| compound | symmetry | theory | result |
|---|---|---|---|
| Ni-Ag-Cu compound NiAgCu2 | P4mm, no. 99 | MACE-MPA-0 (machine-learned potential) | unit-cell volume 53.05 Å³; number of atoms in the cell 4 |
| LaSF | P63/mmc | r2SCAN-L | unit cell volume 116.3 Å³; number of atoms in the cell 6 |
| ThCr2Si2-type BaNi2As2 | - | PET-OMat-S (machine-learned potential) | volume of the unit cell (Z = 2) 203.2 Å³ |
| Cd2Zn3SSe4 | R3m, no. 160 | PBEsol | unit cell volume (hexagonal axes, 30 atoms) 719.2 Å³ |
| pyrochlore Ca2Ir2O7 | - | r2SCAN | unit cell volume (88 atoms) 1058 Å³ |
| PtHg2Zn3 | P4/mmm | r2SCAN | unit-cell volume (6 atoms) 102.7 Å³ |
| Al5InP2As4 | P3m1 | r2SCAN | volume of the conventional unit cell (Z = 1) 274.7 Å³ |
| RbPrCdTe3 (rubidium praseodymium cadmium telluride) | Cmcm, no. 63 | r2SCAN+rVV10 | unit-cell volume (24 atoms) 883.2 Å³ |
| B-type Sc2O3 | C2/m | r2SCAN | cell volume V 332.2 Å³; number of formula units Z 6 |
| PbTi2SnO6 | Pmm2 | r2SCAN | volume of the conventional unit cell 134.4 Å³; number of atoms in the cell 10; volume per atom 13.44 Å³ |
| LiSrSb | Pnma | r2SCAN+D3 | unit cell volume (Z = 4) 322.3 Å³; volume per atom 26.86 Å³ |
| Ti-Fe-Pd compound TiFePd2 | I4/mmm, no. 139 | HSEsol | conventional cell volume (8 atoms) 113.0 Å³ |
| W-Ti compound W4Ti3 | I4mm, no. 107 | PBEsol | cell volume 224.9 Å³; number of formula units Z 2; volume per atom 16.06 Å³ |
| B2NP | P-3m1 | rev-vdW-DF2 | volume of the conventional unit cell (4 atoms) 31.37 Å³ |
| Ru-Rh compound Ru3Rh | Pmm2, no. 25 | PBEsol | cell volume V (Z = 1) 53.40 Å³; volume per atom 13.35 Å³ |
| CaGeO3 | P-1, no. 2 | r2SCAN | unit cell volume (30 atoms) 404.7 Å³ |
| TiTaRu2 | P4/mmm | PBE | cell volume 60.95 Å³; number of formula units Z 1 |
| VW3MoC4N | Cm, no. 8 | MACE-MPA-0 (machine-learned potential) | unit-cell volume 200.5 Å³; number of atoms in the cell 20; volume per atom 10.03 Å³ |
| LaO2 (lanthanum oxide) | C2/m, no. 12 | HSE06 | cell volume 184.7 Å³; number of atoms in the cell 12 |
| Zr3C (zirconium carbide) | P6_322, no. 182 | r2SCAN | volume of the conventional unit cell (Z = 2) 153.1 Å³ |
| FeO (iron oxide) | C2/c, no. 15 | r2SCAN+U | unit cell volume 84.24 Å³; number of atoms in the cell 8 |
| NdGaO3 (neodymium gallium oxide) | Pm-3m, no. 221 | PBEsol | unit cell volume (5 atoms) 56.01 Å³; volume per atom 11.20 Å³ |
| LiCuO (lithium copper oxide) | I4/mmm, no. 139 | r2SCAN | unit cell volume 269.3 Å³; number of formula units Z 8 |
| In3Al5As8 | C2 | HSE06 | cell volume V (32 atoms) 793.3 Å³ |